Simulation summary

compound; symmetry; system; theory; result
Br12Cd5Ge; C2/m; -; r2SCAN+rVV10; "energy above hull 5 meV/atom; cohesive energy 2.55 eV/atom; density 5.10 g/cm³"
LuNiRh2; P4/mmm; at the lattice parameters of LuPt2Ni; DFT-LDA; theoretical band gap 0.00 eV
Al2Ge2O7; C2/c; -; DD-r2SCANH with spin-orbit coupling; excess of the least direct gap over the band gap by DD-r2SCANH 0.00 eV
C9H8MgN2O6; Cc; -; hybrid DFT (HSE06); "theoretical least direct gap 4.53 eV; theoretical band gap with spin-orbit coupling 4.51 eV"
Ni3AuN; Pm-3m; -; DFT (r2SCAN); "nearest neighbours (Ni–N) 1.90 Å; nearest neighbours (Ni–Au) 2.69 Å"
BrCl6Rb2Sb; P-1; -; r2SCAN+rVV10; "band centre from the valence band top (filled shells, Br 4p) -0.43 eV; electrons per atom (filled shells, Cl 3p) 5.4; band centre from the valence band top (filled shells, Cl 3p) -2.76 eV"
(230) Ag2CdSSe3Si surface; Pmn2_1; -; DFT (r2SCAN); surface energy 0.27 J/m²
O10SrV4; P-1; -; r2SCAN+U; "rms displacement at 298 K (Sr, a) 0.098 Å; rms displacement at 298 K (Sr, b) 0.089 Å; rms displacement at 298 K (Sr, c) 0.100 Å; rms displacement at 298 K (V, a) 0.062 Å; rms displacement at 298 K (V, b) 0.061 Å; rms displacement at 298 K (V, c) 0.081 Å"